Calculated properties

Within r2SCAN+U, AcCrTeO₆ (P312) is found to have a tellurium 5s occupation number per atom of 0.7, a Te 5s-band center vs. VBM (occupied states) of -9.68 eV, a tellurium 5p occupation number per atom of 1.2, a Te 5p-band center vs. VBM (occupied states) of -5.98 eV, an oxygen 2p occupation number per atom of 4.9 and an O 2p-band center vs. VBM (occupied states) of -3.08 eV.
Within r2SCAN shifted to the HSE06 gap, FeAl2S4 (I-4) is found to have an E_onset (direct absorption, α = 1/μm) of 3.28 eV, a calculated excess of the optical onset over the energy gap of 0.18 eV, an E_onset (direct absorption, α = 10/μm) of 5.27 eV, a coefficient of direct absorption for 589 nm light of 0.00 per μm and a maximum theoretical PV efficiency for a 0.5-micrometer-thick absorber (direct absorption only) of 1.8 %.
BaMgCuAs₂ (I4̄m2) was studied in DFT-r2SCAN, where its mean Ba Bader volume equals 27.1 Å3, its mean Mg Bader volume equals 6.0 Å3, its mean Cu Bader volume equals 17.0 Å3 and its mean As Bader volume equals 32.5 Å3.
LaCo₄B (P6/mmm) was studied in DFT-PBEsol, where its cell volume per atom equals 12.4 Å³ per atom.
Within DFT-r2SCAN, CaIr₂P₂(0001) surface (P3₂21) (a half layer of CaIr termination above P) is found to have a half the trace of the surface stress tensor (tensile positive) of 0.5 N/m.
Within BEEF-vdW, neutral Oᵢ in PbCd₃S₄ (Pm) (relative to the pure elements, supercell of 32 atoms) (remark: doubtful: it includes the strain energy of another functional's geometry) is found to have a formation energy of 0.36 eV.
Within r2SCAN+rVV10, CsK₂IBr₄ (C2/c) is found to have a mean Cs Bader volume of 41.5 Å3, a mean K Bader volume of 23.2 Å3, a mean I Bader volume of 47.0 Å3 and a mean Br Bader volume of 46.2 Å3.
YTiRuO₆ (P312) was studied in DFT-r2SCAN, where its modulus of rigidity equals 73 GPa and its tensile modulus equals 191 GPa.
NaLiPuBr₆ (P3̄1c) was studied in r2SCAN+U, where its energy above the convex hull equals 5 meV/atom and its density equals 4.49 g/cm^3.
LaEu₃Al₈ (R3m) was studied in DFT-r2SCAN, where its E_form equals -0.47 eV per atom.
Within DFT-r2SCAN, Ba₂HfO₄ (I4/mmm) (600 K) is found to have a wavenumber below which modes carry 50% of the heat in a polycrystal with 100 nm grains of 86 cm⁻¹ and a wavenumber below which modes carry 90% of the heat in a polycrystal with 100 nm grains of 349 cm⁻¹.
Within DFT-r2SCAN, Ca₂PdGa₇ (P4̄m2) is found to have an E_form of -0.52 eV per atom.